{"formula": "CCr3Ni2", "sg": "P4132", "xc": "r2SCAN", "magnetization M [μ_B/atom]": 0.00}
{"formula": "As2Ga4Se3Si2Te", "sg": "P3m1", "xc": "optB88-vdW", "magnetization M [μ_B/atom]": 0.00}
{"formula": "Ag5Ga2", "sg": "C2/c", "xc": "r²SCAN+rVV10", "magnetization M [μ_B/atom]": 0.00}
{"formula": "HfSe4Ti2", "sg": "C2/m", "xc": "r2SCAN", "magnetization M [μ_B/atom]": 0.00}